compound & symmetry & functional & remark & result \\
\hline
CsGdS2 & P63/mmc & r²SCAN+rVV10 & - & density of states effective mass for electrons 1.0 m0; Nc at 300 K 2.5e+19 per cm³; energy of the next same-spin conduction band above the lowest conduction band 0.00 eV; hole effective mass 1.5 m0; density-of-states mass md* for holes 3.9 m0; effective density of states at the valence band edge at 300 K 1.9e+20 per cm³ \\
Ba2Ga3Ge & Fmmm & r2SCAN meta-GGA & - & incompressibility 45 GPa \\
P63/mmc AuSn(10-10) on I41md NbAs(001) & - & r²SCAN+rVV10 & - & minimum interfacial distance 2.76 Å \\
glassy In0.47Si0.3Sn0.23O1.765 & - & r²SCAN+rVV10 & a learned potential made the glass & material density 5.458 g/cm3; Young's modulus E 96.743 GPa; mean cation coordination number 5.148; mean bond distance 2.004 Å; formation energy relative to the pure elements -2.150 eV per atom \\